Simulation summary

formula	symmetry	system	method	density of states within about 0.4 eV of the Fermi level [states/eV per atom]
Ti2Ru3Ir3Al4	Imm2	neutral Ru vacancy (site 2 of 3), 24-atom cell	SCAN	0.220
AuNiSn4	P4/mmm	-	AM05	0.447
Si2C	P2/m	-	LDA	0.116
La2Ir3PtSn4	P-4m2	neutral V_Ir defect (5-fold site), periodic cell with 30 atoms	r2SCAN+SOC	0.617